First-principles data

orthorhombic Ir5Ni (space group Cmmm, #65) / DFT-r2SCAN / cell parameter a 3.815 Å / length of lattice vector b 11.45 Å / unit cell dimension c 3.790 Å / crystal density 20.47 g/cm³ / average nearest-neighbor distance ⟨d_NN⟩ 2.664 Å / shortest Ir nearest-neighbour distance 2.653 Å
monoclinic Pb5Mg2S5Se2 (space group Cm, #8), -2% uniaxial strain along [010] / DFT-r2SCAN / cell parameter a 18.17 Å / length of lattice vector b 4.005 Å / unit cell dimension c 10.15 Å / crystal density 6.740 g/cm³ / average nearest-neighbor distance ⟨d_NN⟩ 2.755 Å / shortest Se nearest-neighbour distance 2.836 Å
monoclinic Ag2GeS3 (space group Cm, #8) / DFT-r2SCAN / cell parameter a 7.109 Å / length of lattice vector b 11.74 Å / unit cell dimension c 3.761 Å / crystal density 4.795 g/cm³ / average nearest-neighbor distance ⟨d_NN⟩ 2.323 Å / average bond length from Ag to its 4 closest atoms 2.541 Å; vs lab value: Ag2GeS3 (orthorhombic, Cmc21): density 4.82 g/cm³ (experimental)
rhombohedral CaNa2GeBr6 (space group R3, #146), Te-on-Br substitution (site 1 of 2), 1 in 18 / DFT-HSE06 / cell parameter a 7.373 Å / unit cell dimension c 19.82 Å / mean dopant–neighbour distance over the 4 closest atoms 3.143 Å / ΔV_atom/V_atom 1.581 %
hexagonal MgSnSe2 (space group P63mc, #186), -0.8% uniaxial strain along [1-100] / r2SCAN+rVV10 / cell parameter a 4.095 Å / unit cell dimension c 15.37 Å / crystal density 4.449 g/cm³ / average nearest-neighbor distance ⟨d_NN⟩ 2.628 Å / shortest Mg nearest-neighbour distance 2.535 Å / maximum first-shell Mg–neighbour separation r_max 2.639 Å
hexagonal Ta4CN3 (space group P-6m2, #187), O-on-N substitution (site 1 of 2), 1 in 12 / DFT-r2SCAN / cell parameter a 2.960 Å / unit cell dimension c 11.53 Å / mean dopant–neighbour distance over the 6 closest atoms 2.271 Å / ΔV_atom/V_atom 0.120 %
tetragonal Au2Pd7Ta3 (space group I4/mmm, #139) / DFT-r2SCAN / cell parameter a 3.938 Å / unit cell dimension c 24.13 Å
monoclinic Si (silicon) (space group C2/m, #12), +1.2% biaxial strain in the (010) plane / DFT-HSE06 / cell parameter a 14.01 Å / length of lattice vector b 3.823 Å / unit cell dimension c 6.406 Å / crystal density 2.191 g/cm³ / average nearest-neighbor distance ⟨d_NN⟩ 2.353 Å / shortest Si nearest-neighbour distance 2.332 Å; vs lab value: unstrained Si (phase not stated): density 2.33 g/cm³ (p+ diffused layer)